Crystal; Space group; Case; Functional; Remark; Sommerfeld coefficient γ [mJ/(mol K²)]; expt.
niobium monoxide (NbO); Pm-3m, no. 221; uniaxially strained by -0.5% along [111]; PBEsol+DMFT; -; 2.566; unstrained NbO (ordered defect NaCl, Pm-3m): Sommerfeld coefficient 2.48 mJ/(mol K²)
Co2AlGe2; P-3m1, no. 164; -; PBEsol+DMFT; -; 4.550; -
CoGaS; Pmn21, no. 31; in the IrGaS lattice; PBEsol+DMFT; -; 7.917; -
Sr2OsRuFe2Si4; C222, no. 21; -; PBEsol+DMFT; not the ground state; 57.53; -
WCo4Pt; F-43m, no. 216; -; PBEsol+DMFT; -; 45.678; -
TiRhAg2; I4/mmm, no. 139; under 4.5 GPa pressure; PBEsol+DMFT; -; 4.552; -
Pt2CoAl3; P4/mmm; -; PBEsol+DMFT; -; 8.682; -
ordered MnGaAl0.25In0.75; Imm2, no. 44; -; PBEsol+DMFT; not the ground state; 40.71; -
Pt2Ni5Al7; P2/m, no. 10; -; PBEsol+DMFT; -; 13.38; -
WRh2Al; P4/mmm; +2% biaxial strain in the (100) plane; PBEsol+DMFT; doubtful: differences from other cells or methods may come from unequal k-meshes, smearings or other settings; 3.156; -
ordered Mn3Al0.5Ga0.5; P4/mmm, no. 123; -; PBEsol+DMFT; -; 72.32; -
Ti4P5; I4/m, no. 87; -; PBEsol+DMFT; -; 8.118; -
ordered MnAlSi0.75Ge0.25; I4mm, no. 107; -; PBEsol+DMFT; -; 41.46; -
TaNbSn; I4mm, no. 107; -; PBEsol+DMFT; -; 3.471; -
Ti3Mg5; Pmmm, no. 47; -; PBEsol+DMFT; -; 40.616; -
ScNiAl2; Cmcm, no. 63; -; PBEsol+DMFT; -; 4.456; -